DFT results

Crystal, Space group, Functional, Result
K4CrNp3S8, #166, r2SCAN+rVV10, "unit cell volume (hexagonal axes, 48 atoms) 1216 Å³"
LaMgGa, #187, GGA-PBE, unit cell volume (Z = 1) 77.96 Å³
trirutile-type LiMgFeF6, #102, GGA-PBE, unit cell volume (Z = 2) 204.7 Å³
TiNbCu2, #47, r²SCAN, unit cell volume 57.50 Å³; number of formula units Z 1
Zr2Fe3Co, #194, MACE-MPA-0 (machine-learned potential), unit cell volume (12 atoms) 174.2 Å³; volume per atom 14.51 Å³
Li6Rh2In, #166, r²SCAN, "unit cell volume (hexagonal axes, 27 atoms) 398.2 Å³"
AgGaGeO4, #82, r²SCAN, unit cell volume 206.4 Å³; number of atoms in the cell 14
AgGaS2 (silver gallium disulfide), #31, r²SCAN, unit cell volume (8 atoms) 174.3 Å³